Compound	Space group	Case	Theory	Remark	Result
rhombohedral diantimony tritelluride	R-3m	conduction-band electrons	HSE06 + spin-orbit coupling	-	Seebeck coefficient at 300 K (doping 1e+18 per cm³) -181 μV/K; Seebeck coefficient at 300 K (doping 1e+19 per cm³) -104 μV/K; Seebeck coefficient at 300 K (doping 1e+20 per cm³) -54 μV/K
dicesium trisulfide	Cmc2_1	hole-type charge carriers	r2SCAN + spin-orbit coupling	The undoped crystal's own electrons and holes change the coefficient by 10 μV/K or more up to 10¹⁸ per cm³ at 900 K, and the second set's often at heavier doping and lower temperature too. Those values hang on the gap, and on giving electrons and holes the same relaxation time. r2SCAN usually makes a gap too narrow. HSE06 gives these bands a gap of 2.41 eV; The holes are so heavy that they may hop rather than move in bands, which the calculation assumes	Seebeck coefficient at 300 K (doping 1e+18 per cm³) 708 μV/K; Seebeck coefficient at 300 K (doping 1e+19 per cm³) 510 μV/K; Seebeck coefficient at 300 K (doping 1e+20 per cm³) 313 μV/K; Seebeck coefficient at 300 K (doping 1e+21 per cm³) 126 μV/K
CoAuS2	R-3m	conduction-band electrons	HSE06 + spin-orbit coupling	-	Seebeck coefficient at 300 K (doping 1e+18 per cm³) -587 μV/K; Seebeck coefficient at 300 K (doping 1e+19 per cm³) -390 μV/K; Seebeck coefficient at 300 K (doping 1e+20 per cm³) -200 μV/K; Seebeck coefficient at 300 K (doping 1e+21 per cm³) -77 μV/K
RhSnS	P2_1/c	hole-type charge carriers	r2SCAN + spin-orbit coupling	The undoped crystal's own electrons and holes change the coefficient by 10 μV/K or more up to 10¹⁸ per cm³ at 300 K, up to 10¹⁹ at 600 K and up to 10²⁰ at 900 K, and the second set's often at heavier doping and lower temperature too. Those values hang on the gap, and on giving electrons and holes the same relaxation time. r2SCAN usually makes a gap too narrow. HSE06 gives these bands a gap of 0.53 eV	Seebeck coefficient at 300 K (doping 1e+18 per cm³) 468 μV/K; Seebeck coefficient at 300 K (doping 1e+19 per cm³) 331 μV/K; Seebeck coefficient at 300 K (doping 1e+20 per cm³) 153 μV/K; Seebeck coefficient at 300 K (doping 1e+21 per cm³) 38 μV/K
delta-ATH	-	conduction-band electrons	HSE06 + spin-orbit coupling	-	Seebeck coefficient at 300 K (doping 1e+18 per cm³) -384 μV/K; Seebeck coefficient at 300 K (doping 1e+19 per cm³) -195 μV/K; Seebeck coefficient at 300 K (doping 1e+20 per cm³) -59 μV/K
α-Bi(SeO3)Cl	-	conduction-band electrons	HSE06 + spin-orbit coupling	-	Seebeck coefficient at 300 K (doping 1e+18 per cm³) -619 μV/K; Seebeck coefficient at 300 K (doping 1e+19 per cm³) -422 μV/K; Seebeck coefficient at 300 K (doping 1e+20 per cm³) -238 μV/K; Seebeck coefficient at 300 K (doping 1e+21 per cm³) -96 μV/K
Ca6ZrS8	Fm-3m	hole-type charge carriers	HSE06 + spin-orbit coupling	-	Seebeck coefficient at 300 K (doping 1e+18 per cm³) 566 μV/K; Seebeck coefficient at 300 K (doping 1e+19 per cm³) 369 μV/K; Seebeck coefficient at 300 K (doping 1e+20 per cm³) 187 μV/K; Seebeck coefficient at 300 K (doping 1e+21 per cm³) 75 μV/K
Ba6Y2W3O18	R-3m	electrons	r2SCAN + spin-orbit coupling	-	Seebeck coefficient at 300 K (doping 1e+18 per cm³) -716 μV/K; Seebeck coefficient at 300 K (doping 1e+19 per cm³) -517 μV/K; Seebeck coefficient at 300 K (doping 1e+20 per cm³) -319 μV/K; Seebeck coefficient at 300 K (doping 1e+21 per cm³) -118 μV/K
KMgP	P4/nmm	conduction-band electrons	HSE06 + spin-orbit coupling	-	Seebeck coefficient at 300 K (doping 1e+18 per cm³) -301 μV/K; Seebeck coefficient at 300 K (doping 1e+19 per cm³) -126 μV/K; Seebeck coefficient at 300 K (doping 1e+20 per cm³) -36 μV/K
Cu2MgSnSe4	I-4	holes	HSE06 + spin-orbit coupling	-	Seebeck coefficient at 300 K (doping 1e+18 per cm³) 513 μV/K; Seebeck coefficient at 300 K (doping 1e+19 per cm³) 318 μV/K; Seebeck coefficient at 300 K (doping 1e+20 per cm³) 152 μV/K; Seebeck coefficient at 300 K (doping 1e+21 per cm³) 67 μV/K
MgHg4Se5	I-4m2	conduction-band electrons	r2SCAN + spin-orbit coupling	The undoped crystal's own electrons and holes change the coefficient by 10 μV/K or more up to 10¹⁸ per cm³ at 300 K, up to 10¹⁸ at 600 K and up to 10¹⁹ at 900 K, and the second set's often at heavier doping and lower temperature too. Those values hang on the gap, and on giving electrons and holes the same relaxation time. r2SCAN can close a real gap. HSE06 gives these bands a gap of 0.32 eV	Seebeck coefficient at 300 K (doping 1e+18 per cm³) -80 μV/K; Seebeck coefficient at 300 K (doping 1e+19 per cm³) -44 μV/K
strontium monoaluminate	C2	hole-type charge carriers	r2SCAN + spin-orbit coupling	The holes are so heavy that they may hop rather than move in bands, which the calculation assumes	Seebeck coefficient at 300 K (doping 1e+18 per cm³) 797 μV/K; Seebeck coefficient at 300 K (doping 1e+19 per cm³) 598 μV/K; Seebeck coefficient at 300 K (doping 1e+20 per cm³) 400 μV/K; Seebeck coefficient at 300 K (doping 1e+21 per cm³) 201 μV/K
Hg2GeSe4	I-4	holes	r2SCAN + spin-orbit coupling	The undoped crystal's own electrons and holes change the coefficient by 10 μV/K or more up to 10¹⁹ per cm³ at 900 K, and the second set's often at heavier doping and lower temperature too. Those values hang on the gap, and on giving electrons and holes the same relaxation time. r2SCAN usually makes a gap too narrow. HSE06 gives these bands a gap of 1.14 eV	Seebeck coefficient at 300 K (doping 1e+18 per cm³) 473 μV/K; Seebeck coefficient at 300 K (doping 1e+19 per cm³) 288 μV/K; Seebeck coefficient at 300 K (doping 1e+20 per cm³) 140 μV/K; Seebeck coefficient at 300 K (doping 1e+21 per cm³) 64 μV/K
strontium niobium oxynitride	Ima2	hole-type charge carriers	HSE06 + spin-orbit coupling	-	Seebeck coefficient at 300 K (doping 1e+18 per cm³) 572 μV/K; Seebeck coefficient at 300 K (doping 1e+19 per cm³) 374 μV/K; Seebeck coefficient at 300 K (doping 1e+20 per cm³) 182 μV/K; Seebeck coefficient at 300 K (doping 1e+21 per cm³) 39 μV/K
Ba3Pt2ZrO9	P6_3/mmc	hole-type charge carriers	r2SCAN + spin-orbit coupling	-	Seebeck coefficient at 300 K (doping 1e+18 per cm³) 713 μV/K; Seebeck coefficient at 300 K (doping 1e+19 per cm³) 515 μV/K; Seebeck coefficient at 300 K (doping 1e+20 per cm³) 317 μV/K
Cs3VO(CO3)(O2)2	Cm	hole-type charge carriers	r2SCAN + spin-orbit coupling	The holes are so heavy that they may hop rather than move in bands, which the calculation assumes	Seebeck coefficient at 300 K (doping 1e+18 per cm³) 780 μV/K; Seebeck coefficient at 300 K (doping 1e+19 per cm³) 581 μV/K; Seebeck coefficient at 300 K (doping 1e+20 per cm³) 382 μV/K; Seebeck coefficient at 300 K (doping 1e+21 per cm³) 177 μV/K
octalithium plumbate	R-3	conduction-band electrons	HSE06 + spin-orbit coupling	-	Seebeck coefficient at 300 K (doping 1e+18 per cm³) -448 μV/K; Seebeck coefficient at 300 K (doping 1e+19 per cm³) -254 μV/K; Seebeck coefficient at 300 K (doping 1e+20 per cm³) -94 μV/K; Seebeck coefficient at 300 K (doping 1e+21 per cm³) -23 μV/K
Ca2Ge7O16	P-4b2	electrons	HSE06 + spin-orbit coupling	-	Seebeck coefficient at 300 K (doping 1e+18 per cm³) -370 μV/K; Seebeck coefficient at 300 K (doping 1e+19 per cm³) -183 μV/K; Seebeck coefficient at 300 K (doping 1e+20 per cm³) -54 μV/K
dizinc stannate	Cmmm	conduction-band electrons	HSE06 + spin-orbit coupling	-	Seebeck coefficient at 300 K (doping 1e+18 per cm³) -310 μV/K; Seebeck coefficient at 300 K (doping 1e+19 per cm³) -134 μV/K; Seebeck coefficient at 300 K (doping 1e+20 per cm³) -35 μV/K
ScIr3B4	P63/m	electrons	HSE06 + spin-orbit coupling	-	Seebeck coefficient at 300 K (doping 1e+18 per cm³) 32 μV/K; Seebeck coefficient at 300 K (doping 1e+19 per cm³) 32 μV/K; Seebeck coefficient at 300 K (doping 1e+20 per cm³) 33 μV/K; Seebeck coefficient at 300 K (doping 1e+21 per cm³) -28 μV/K
strontium nitride fluoride	Fd-3m	conduction-band electrons	HSE06 + spin-orbit coupling	-	Seebeck coefficient at 300 K (doping 1e+18 per cm³) -367 μV/K; Seebeck coefficient at 300 K (doping 1e+19 per cm³) -180 μV/K; Seebeck coefficient at 300 K (doping 1e+20 per cm³) -54 μV/K
SrSnSeS	Pmm2	conduction-band electrons	HSE06 + spin-orbit coupling	-	Seebeck coefficient at 300 K (doping 1e+18 per cm³) -318 μV/K; Seebeck coefficient at 300 K (doping 1e+19 per cm³) -137 μV/K; Seebeck coefficient at 300 K (doping 1e+20 per cm³) -45 μV/K
La2MgPdO6	P21/c	holes	r2SCAN + spin-orbit coupling	-	Seebeck coefficient at 300 K (doping 1e+18 per cm³) 680 μV/K; Seebeck coefficient at 300 K (doping 1e+19 per cm³) 482 μV/K; Seebeck coefficient at 300 K (doping 1e+20 per cm³) 292 μV/K; Seebeck coefficient at 300 K (doping 1e+21 per cm³) 133 μV/K
Ag3WO3F3	R3	holes	r2SCAN + spin-orbit coupling	-	Seebeck coefficient at 300 K (doping 1e+18 per cm³) 719 μV/K; Seebeck coefficient at 300 K (doping 1e+19 per cm³) 521 μV/K; Seebeck coefficient at 300 K (doping 1e+20 per cm³) 323 μV/K; Seebeck coefficient at 300 K (doping 1e+21 per cm³) 139 μV/K
Ba2GaGeN	P2_1/m	conduction-band electrons	HSE06 + spin-orbit coupling	-	Seebeck coefficient at 300 K (doping 1e+18 per cm³) -482 μV/K; Seebeck coefficient at 300 K (doping 1e+19 per cm³) -288 μV/K; Seebeck coefficient at 300 K (doping 1e+20 per cm³) -114 μV/K; Seebeck coefficient at 300 K (doping 1e+21 per cm³) -27 μV/K
Cu2AuAsSe4	I-42m	hole-type charge carriers	r2SCAN + spin-orbit coupling	The undoped crystal's own electrons and holes change the coefficient by 10 μV/K or more up to 10²¹ per cm³ at 300 K, up to 10²¹ at 600 K and up to 10²¹ at 900 K, and the second set's often at heavier doping and lower temperature too. Those values hang on the overlap, and on giving electrons and holes the same relaxation time. r2SCAN can close a real gap	Seebeck coefficient at 300 K (doping 1e+18 per cm³) 24 μV/K; Seebeck coefficient at 300 K (doping 1e+19 per cm³) 24 μV/K; Seebeck coefficient at 300 K (doping 1e+20 per cm³) 27 μV/K; Seebeck coefficient at 300 K (doping 1e+21 per cm³) 32 μV/K
SrAl2Si2	P-3m1	hole-type charge carriers	r2SCAN + spin-orbit coupling	The undoped crystal's own electrons and holes change the coefficient by 10 μV/K or more up to 10²⁰ per cm³ at 300 K, up to 10²⁰ at 600 K and up to 10²¹ at 900 K, and the second set's often at heavier doping and lower temperature too. Those values, of which some even have their sign reversed, hang on the overlap, and on giving electrons and holes the same relaxation time. r2SCAN can close a real gap. HSE06 gives these bands no gap	Seebeck coefficient at 300 K (doping 1e+18 per cm³) -34 μV/K; Seebeck coefficient at 300 K (doping 1e+19 per cm³) -34 μV/K; Seebeck coefficient at 300 K (doping 1e+20 per cm³) -25 μV/K; Seebeck coefficient at 300 K (doping 1e+21 per cm³) 36 μV/K
Ag4P2S7	C2/c	conduction-band electrons	HSE06 + spin-orbit coupling	-	Seebeck coefficient at 300 K (doping 1e+18 per cm³) -498 μV/K; Seebeck coefficient at 300 K (doping 1e+19 per cm³) -306 μV/K; Seebeck coefficient at 300 K (doping 1e+20 per cm³) -136 μV/K
dicopper sulfate	Fddd	hole-type charge carriers	r2SCAN + spin-orbit coupling	-	Seebeck coefficient at 300 K (doping 1e+18 per cm³) 746 μV/K; Seebeck coefficient at 300 K (doping 1e+19 per cm³) 547 μV/K; Seebeck coefficient at 300 K (doping 1e+20 per cm³) 350 μV/K; Seebeck coefficient at 300 K (doping 1e+21 per cm³) 157 μV/K
BaCu4S3	Cmcm	hole-type charge carriers	HSE06 + spin-orbit coupling	-	Seebeck coefficient at 300 K (doping 1e+18 per cm³) 446 μV/K; Seebeck coefficient at 300 K (doping 1e+19 per cm³) 253 μV/K; Seebeck coefficient at 300 K (doping 1e+20 per cm³) 93 μV/K; Seebeck coefficient at 300 K (doping 1e+21 per cm³) 25 μV/K
BiCuOSe	P4/nmm	holes	HSE06 + spin-orbit coupling	-	Seebeck coefficient at 300 K (doping 1e+18 per cm³) 652 μV/K; Seebeck coefficient at 300 K (doping 1e+19 per cm³) 454 μV/K; Seebeck coefficient at 300 K (doping 1e+20 per cm³) 264 μV/K; Seebeck coefficient at 300 K (doping 1e+21 per cm³) 104 μV/K
Ca2MgMoN4	Pmn21	electrons	r2SCAN + spin-orbit coupling	-	Seebeck coefficient at 300 K (doping 1e+18 per cm³) -645 μV/K; Seebeck coefficient at 300 K (doping 1e+19 per cm³) -447 μV/K; Seebeck coefficient at 300 K (doping 1e+20 per cm³) -250 μV/K; Seebeck coefficient at 300 K (doping 1e+21 per cm³) -79 μV/K